{"compound": "LiBeAsO₄", "space_group": "I4̄", "method": "r2SCAN meta-GGA", "formation energy relative to the convex hull [meV/atom]": 0.0, "cohesive energy of the solid [eV/atom]": 4.92, "density [g/cm3]": 3.47}